V6AlIn in #200 by DFT (r2SCAN) (remark: other calculations of this phase find no net moment) => total spin moment per formula unit 3.77 μB
monoclinic LiVO3 by DFT (r2SCAN) => total spin moment per formula unit 0.00 μB
GdLiS2 in #166 by PBEsol+U+SOC (remark: other calculations of this phase find no net moment) => total spin moment 6.96 μB per formula unit
A15 Cr3Ga in Pm-3n by BLYP => total magnetic moment 0.00 μB/formula unit
Mn2W in #12 by DFT (r2SCAN) (remark: doubtful; another spin order may be lower) => total magnetic moment per formula unit 2.76 μB
Ti2ReN in #166 by DFT (r2SCAN) => magnetic moment 0.00 μB per formula unit
Li9Co2Al3 in #123 by DFT (PBE) => magnetic moment 0.50 μB per formula unit
VSeCl in #12 by r2SCAN+rVV10 => total magnetic moment 2.00 μB/formula unit